crystal & symmetry & theory & bulk modulus (Reuss bound) at 300 K calculated with r²SCAN [GPa] & lab value \\
\hline
B1 CaO & - & r2SCAN, Reuss's bound at 300 K & 111.1 & bulk modulus 114.7 GPa (lime, single crystal, 298 K, adiabatic) \\
V3Cr3GaGe (vanadium chromium gallium germanide) & Ia-3, #206 & r2SCAN, Reuss's bound at 300 K & 98.5 & - \\